First-principles data

[r2SCAN] trigonal Ti2Fe4Al3 intermetallic (P-3m1, trigonal): calculated VBM–CBM gap = 0.00 eV
[HSE12] orthorhombic molybdenum carbide MoC (Cmcm, orthorhombic): lowest optical phonon frequency at Γ (imaginary shown as negative) = 134.3 cm⁻¹